Formula & Symmetry & Case & Method & Remark & Result & measured \\
\hline
CsKGe$_2$Sb$_2$ & P3m1 & - & HSE06 & - & calculated E$_g$ (direct) 0.593 eV; median of the energy distribution of optical transitions 3.315 eV & - \\
SrCaCuS$_3$ & Cmcm & - & HSE06 & - & calculated minimum direct energy gap 0.82 eV & - \\
LaAgZnAs$_2$ & P3m1 & - & r²SCAN+SOC & The undoped crystal's own electrons and holes change the coefficient by 10 μV/K or more up to 10¹⁸ per cm³ at 600 K and up to 10¹⁹ at 900 K, and the second set's often at heavier doping and lower temperature too. Those values hang on the gap, and on giving electrons and holes the same relaxation time. r2SCAN usually makes a gap too narrow. HSE06 gives these bands a gap of 0.71 eV & intrinsic S at T = 300 K (DOS scattering model) -3 μV/K; intrinsic S at T = 600 K (DOS scattering model) 138 μV/K; intrinsic S at T = 900 K (DOS scattering model) 160 μV/K & - \\
HfNbMn$_2$ & P4/mmm & - & r²SCAN & - & lowest zone-center optical phonon frequency (negative if imaginary) 98.41 cm^-1 & - \\
Pd3CuZn2 & P4/mmm & - & r²SCAN & - & formation energy -0.47 eV per atom & - \\
C$_{24}$H$_{32}$FeN$_8$O$_4$ & P$\bar{1}$ & - & HSE06 & - & calculated E$_{gap}$ 3.22 eV & - \\
Fe13Ge2 & C2/m & (20-1) surface & r²SCAN & - & work function Φ 4.33 eV & - \\
Pb$_5$SnS$_5$Te & P3m1 & -3% biaxial strain parallel to (11$\bar{2}$0), zero out-of-plane strain & HSE06 & - & calculated E$_{gap}$ 0.00 eV & - \\
Al$_2$SiO$_4$F$_2$ & Pnma & hole carriers & r²SCAN+SOC & - & thermoelectric power (TEP) at 300 K with doping of 1e+18 per cubic centimetre 643 μV/K; thermoelectric power (TEP) at 300 K with doping of 1e+19 per cubic centimetre 445 μV/K; thermoelectric power (TEP) at 300 K with doping of 1e+20 per cubic centimetre 251 μV/K; thermoelectric power (TEP) at 300 K with doping of 1e+21 per cubic centimetre 90 μV/K & - \\
SrY$_5$Mg$_6$ & Immm & - & r²SCAN & - & elastic modulus c$_{44}$ 39.3 GPa; elastic modulus c$_{55}$ 9.6 GPa; elastic modulus c$_{66}$ 39.2 GPa & - \\
Ba$_2$Au$_3$Ga$_6$ & P$\bar{6}$2m & - & r²SCAN & - & free-carrier plasma frequency 3.58 eV; √⟨v_F²⟩ 5.00 ×10⁵ m/s; ρ$_0$ × λ 21.0 ×10⁻¹⁶ Ω m²; minimum unscreened plasma frequency 3.17 eV; largest principal plasma frequency 4.28 eV; ρ × λ (best axis) 12.7 ×10⁻¹⁶ Ω m² & - \\
BaNbSbO$_6$ & P$\bar{3}$1c & O vacancy & DD-RSH-CAM & further charges may be stable & (2+/0) transition level above the valence band 3.95 eV; (2+/0) transition level below the conduction band 1.99 eV & - \\
LaIrNi2 & R3m & - & PBEsol+DMFT & - & maximum dynamically screened moment of a d shell in the paramagnetic state 0.111 μB; largest instantaneous d-electron local moment 1.048 μB & - \\
α-Ga4GeO8 & C2/m & Ga on Ge's site & DD-RSH-CAM & further charges may be stable & PL FWHM (300 K, electron capture, initial charge 0) 0.77 eV & - \\
MnGeO3 & C2/c & - & r²SCAN+U & - & frequency of the highest phonon mode 871 cm^-1; highest zone-center longitudinal optical phonon frequency 856 cm^-1; mean vibrational frequency 370 cm^-1; Debye temperature θ$_D$ from the average phonon frequency 710 K; width of the widest forbidden frequency range between phonon bands 119 cm^-1; ZPE 68.8 meV atom⁻¹ & MnGeO3 (orthopyroxene (enstatite type), Pbca): Debye temperature = 230 K (calorimetric, from heat capacity between 15.6 and 29 K) \\
C6H4CuN4O2 & P212121 & - & r²SCAN+rVV10 & - & 3d orbital population per Cu atom (occupied states) 9.3; copper 3d band centre (filled states only, valence band top at zero) -2.30 eV; 2p orbital population per C atom (occupied states) 2.5; carbon 2p band centre (filled states only, valence band top at zero) -5.51 eV; 2p orbital population per O atom (occupied states) 4.7; oxygen 2p band centre (filled states only, valence band top at zero) -4.36 eV & - \\